TaFeC (space group P4/mmm) was studied in r2SCAN with spin-orbit coupling in second variation, where its orbital contribution μL to the moment of the most magnetic atom in r²SCAN equals 0.143 Bohr magnetons.